Within DFT (PBEsol), MnFeAl4N6 (space group R3m) (remark: the magnetic order is undecided) is found to have a total spin moment of 1.39 μB/formula unit.
FePd12Pt3 (space group P4/mmm) was studied in DFT (r2SCAN), where its total magnetic moment per formula unit equals 8.52 μB.
LiAg2Sb (space group Fm-3m) was studied in DFT (PBE), where its total magnetic moment equals 0.00 μB/formula unit.
Zn2Se2·5H2O (space group C2) was studied in r²SCAN+D4, where its magnetic moment equals 0.00 μB/formula unit.